Eu in Im-3m
functional: r2SCAN+D3
volume of the unit cell (2 atoms): 83.70 Å³

MgMnMo2O8 in P2
functional: SevenNet-l3i5 (machine-learned potential)
conventional cell volume: 140.2 Å³
number of formula units Z: 1